Simulation summary

## tetragonal RbIr2B2 (space group I4/mmm)
r2SCAN+rVV10 results
formation energy from the elements: -0.26 eV per atom

## orthorhombic La3In5 (001) (space group Cmcm), LaIn3 termination above In and, on the other side, In termination above 2 La
r²SCAN results
mean surface excess energy per unit area: 0.95 J m⁻²
average tensile surface stress (τ11 + τ22)/2: 1.2 N/m

## a-Mg0.49Si0.43La0.08O1.3N0.113
r²SCAN results
remark: a learned potential made the glass
formation energy per atom: -2.844 eV per atom

## monoclinic PdAg2Au3 (space group P21/m)
r²SCAN results
ρλ figure of merit along the worst transport axis: 14.0 ×10⁻¹⁶ Ω m²

## tetragonal TaNbW4Mo2 (space group P-4m2)
r²SCAN results
Ta 5d contribution to N(EF) in states per eV per Ta atom: 0.24
Nb 4d contribution to N(EF) in states per eV per Nb atom: 0.25
W 5d contribution to N(EF) in states per eV per W atom: 0.34
Mo 4d contribution to N(EF) in states per eV per Mo atom: 0.43

## orthorhombic CsLi2P (space group Pmmn)
r2SCAN+rVV10 shifted to the HSE06 gap results
calculated absorption onset relative to the band gap: 0.57 eV
absorption threshold for vertical transitions at α = 10 μm⁻¹: 2.60 eV
absorption coefficient at 589 nm from direct transitions: 0.17 per μm
theoretical maximum power conversion efficiency of a 0.5 μm thick solar cell from direct absorption: 14.7 %

## ScMgCu2Ga2 (space group P-3m1)
r²SCAN results
shear modulus of elasticity: 51.1 GPa
elastic modulus (E): 128 GPa
Poisson's ratio: 0.25
D_calc: 5.81 g/cm³
bulk modulus under hydrostatic loading: 81.1 GPa
A^U: 0.55

## hexagonal RbBaP (space group P63/mmc)
GAM results
remark: doubtful
relative permittivity εr (electronic contribution, averaged over directions): 7.938
zero-frequency electronic refractive index (directional average): 2.817

## M-type terbium tantalate, O(i) center, at the defect's most favorable μ limit
r2SCAN with HSE06 band edges results
formation energy (EF = Eg/2): 2.40 eV

## rhombohedral AlCmO3 (space group R-3c), at a temperature of 300 K
r²SCAN results
phonon thermal conductivity in the a direction inside one 100 nm grain: 4.7 W m-1 K-1
intragrain lattice thermal conductivity along b for a grain size of 100 nm: 4.7 W m-1 K-1
lattice thermal conductivity κL of an individual 100 nm crystallite along the c axis: 7.0 W m-1 K-1

## orthorhombic LaMg2Zn (space group Cmcm)
r²SCAN results
mean La Bader volume: 28.6 Å³
mean Mg Bader volume: 14.3 Å³
mean Zn Bader volume: 41.8 Å³

## monoclinic As5Te7I (space group Cm), hole transport
HSE06 + spin-orbit coupling results
thermoelectric power at 900 K and a carrier density of 1e+18 cm⁻³: -195 μV K⁻¹
thermoelectric power at 900 K and a carrier density of 1e+19 cm⁻³: 125 μV K⁻¹
thermoelectric power at 900 K and a carrier density of 1e+20 cm⁻³: 269 μV K⁻¹
thermoelectric power at 900 K and a carrier density of 1e+21 cm⁻³: 95 μV K⁻¹

## W57Cu43 amorphous alloy (at.%)
r²SCAN results
remark: a learned potential made the glass; the alloy has partly unmixed; some cells are partly ordered
KG electrical resistivity at 300 K: 151 μΩ-cm

## PbSb2O6-type SrSb2O6 (space group P-31m), at 300 K
r²SCAN results
κph: 10 W m-1 K-1
isotopically pure lattice thermal conductivity: 10 W m-1 K-1
lattice thermal conductivity of a polycrystal with 100 nm grains: 6.9 W m-1 K-1
phonon thermal diffusivity: 4.8 mm²/s
CV/V: 2.12 MJ/(m³ K)
specific-heat-weighted anharmonic phonon linewidth in percent of frequency: 0.96

## a-(Al2O3)0.74(Sc2O3)0.26
a learned potential results
mass density ρm: 3.197 g/cm³
number of atoms per unit volume: 86.49 atoms/nm³
mean coordination of the cations: 4.848

## orthorhombic NbTe3 (space group Cmcm)
r2SCAN+rVV10 results
formation energy from the elements: -0.43 eV per atom

## orthorhombic Na2VAs2 (space group Ibam)
r²SCAN results
atomic volume: 24.1 Å^3/atom

## WNi6Rh2 (space group C2/m)
r²SCAN results
mean W Bader volume: 12.8 Å³
mean Ni Bader volume: 10.8 Å³
mean Rh Bader volume: 14.6 Å³

## hexagonal RbAuF2 (space group P63/mmc)
r²SCAN results
hole effective mass in the ab plane: 2.2 m_e

## tetragonal LiMnSb (space group P4/nmm)
r²SCAN results
energy above the ground-state hull: 20 meV atom⁻¹
atomisation energy per atom: 2.95 eV per atom
D_calc: 4.51 g/cm³
energy of formation including the spin-orbit interaction: -0.495 eV per atom

## MnPd8Zn2 (space group Immm)
r²SCAN results
minimum palladium–zinc bond distance d_min: 2.56 Å
minimum manganese–palladium bond distance d_min: 2.69 Å

## tetragonal Ta3Mo (100) (space group I4/mmm), 6.9 Å thin film
HSE results
E_vac − EF: 4.85 eV

## Hf6NiGe2 (space group P-62m), +0.5% uniaxial strain along [0001]
r²SCAN results
remark: without LO-TO splitting
maximum zone-center phonon frequency (no LO-TO splitting): 224 1/cm

## orthorhombic MnHfSb2O8 (space group Cmmm)
r2SCAN+U results
main component Vzz of the EFG tensor at Mn: -0.66 ×10²¹ V/m²
electric field gradient asymmetry η at the manganese nucleus: 0.13
abs(CQ) for Mn: 5.27 MHz
position of the highest-frequency peak in the manganese NQR spectrum: 1.58 MHz
main component Vzz of the EFG tensor at Hf: 22.5 ×10²¹ V/m²
electric field gradient asymmetry η at the hafnium nucleus: 0.11